We ran DFT (r2SCAN) on BaPd4Ga6 (space group P-6m2) and found that its C$_{abs}$/V of a small sphere in water (400–700 nm) is 22 μm²/μm³ and its C$_{abs}$/V of a small sphere in water (700–1350 nm) is 3.4 μm²/μm³. When SrCu$_2$F$_8$ (space group I422) is calculated with r²SCAN with spin–orbit coupling (remark: The holes are so heavy that they may hop rather than move in bands, which the calculation assumes), the σ$_{aa}$/τ at zero doping and T = 900 K is 8.1e-05 ×10¹⁸ per Ω m s and the undoped electrical conductivity over relaxation time along the c axis at 900 K is 7.9e-05 ×10¹⁸ per Ω m s.